{"compound": "β-Sr2SiO4", "space_group": "P21/c", "method": "HSE06 hybrid DFT", "computed electronic band gap [eV]": 6.31}
{"compound": "TiGeTe4", "space_group": "Cmc21, #36", "method": "r²SCAN+rVV10", "K_0 [GPa]": 29}
{"compound": "Y2Pt2Sn", "space_group": "Cmmm, #65", "method": "r2SCAN meta-GGA", "Sn 5p electron count per atom (filled states)": 2.9, "DOS-weighted average of E − E_F over occupied Sn 5p states [eV]": -2.63}
{"compound": "LaAuZnAs2", "space_group": "P3m1, #156", "method": "SCAN+rVV10", "electronic DOS in a window of about ±0.2 eV centered on the Fermi energy [states/eV per atom]": 0.058}
{"compound": "CrI2Cl", "space_group": "C2/m, #12", "method": "HSE06 hybrid DFT", "computed electronic band gap [eV]": 1.77}
{"compound": "La2ZnPtO6", "space_group": "R-3", "method": "r2SCAN meta-GGA", "single-crystal elastic constant C15 [GPa]": 10.9}
{"compound": "batisite (Na2BaTi2Si4O14)", "space_group": "Ima2, #46", "method": "r2SCAN meta-GGA", "O 2p electron count per atom (filled states)": 5.1, "normalized first moment of the occupied O 2p projected density of states about the VBM [eV]": -2.52}
{"compound": "interface of Ge1−xSnx (x = 0.0625) with In0.125Al0.3125Ga0.5625P0.875Sb0.125 on Ge(110)", "method": "HSE06+SOC", "barrier height for holes going from the first layer to the second layer [eV]": 0.992, "computed band gap of the first layer [eV]": 0.482, "computed band gap of the second layer [eV]": 1.765}